First-principles data

crystal  symmetry  functional  remark  result
Sc3Sb2Te  Cmcm  DFT-r2SCAN  -  magnetic moment per formula unit 0.00 μB
barium sulfide (Ba2S3)  I41md, no. 109  HSEsol  -  net moment 0.00 μB/formula unit
Sr3CoGe5O14  P321  PBE+U  another spin order may be lower  magnetic moment 3.0 μB per formula unit
BaSrTiF6  Imm2  r2SCAN+U  the magnetic order is undecided  net moment 2.00 μB per formula unit
FeNiB2  Amm2  DFT-r2SCAN  -  net magnetic moment 0.00 μB/formula unit
CaBi2TcO6  P21/c  DFT-r2SCAN  -  net magnetic moment 0.00 μB/formula unit
Rb3MoF8  Cmc21  r2SCAN+U  -  total magnetic moment per formula unit 1.00 μB
BiScIrO6  P21212  r2SCAN+rVV10  -  magnetic moment per formula unit 0.00 μB
chromium manganese carbide (Cr2MnC)  Pnma, no. 62  DFT-r2SCAN  the magnetic order is undecided  magnetic moment 0.83 μB per formula unit
K2CrCl6  Fm-3m  r2SCAN+U  the magnetic order is undecided  net magnetic moment 2.00 μB per formula unit
iron indium germanide (Fe6InGe6)  P6/mmm, no. 191  DFT-PBE  -  net moment 0.00 μB per formula unit
Ar2BiMoF6  Fm-3m, no. 225  r2SCAN+U  the magnetic order is undecided  total magnetic moment 0.00 μB/formula unit
In3AsTe3  I-43m, no. 217  r2SCAN+rVV10  -  net moment per formula unit 0.00 μB
hafnium zirconium boride (HfZrB8)  Amm2, no. 38  DFT-r2SCAN  -  total spin moment per formula unit 0.00 μB
RhSi2  Fm-3m  DFT-r2SCAN  -  net moment 0.00 μB per formula unit
barium ruthenium tantalum oxide (Ba2RuTaO6)  P4/mmm, no. 123  HSE03  another spin order may be lower  magnetic moment 1.11 μB per formula unit
CrRh2In intermetallic  I4/mmm, no. 139  MS0  -  net magnetic moment 0.00 μB/formula unit
Ba3ZrNb2O9  P63/mmc  DFT-r2SCAN  -  magnetic moment per formula unit 0.00 μB
TaNbRe intermetallic  I4mm, no. 107  DFT-PBEsol  -  total magnetic moment 0.00 μB/formula unit
Ta3Mo2Bi2  P4/mmm  DFT-r2SCAN  -  magnetic moment 0.00 μB per formula unit
calcium yttrium cobalt phosphide (CaYCo4P4)  P4/mmm, no. 123  DFT-r2SCAN  -  total spin moment per formula unit 3.06 μB
Rb4IBr3  Im-3m, no. 229  rev-vdW-DF2  -  magnetic moment 0.00 μB per formula unit
ruthenium vanadium telluride (RuVTe3)  P21/m, no. 11  r2SCAN+rVV10  -  magnetic moment 0.00 μB/formula unit
Sr2CrGeO6  Fm-3m, no. 225  r2SCAN+U  -  net magnetic moment per formula unit 0.00 μB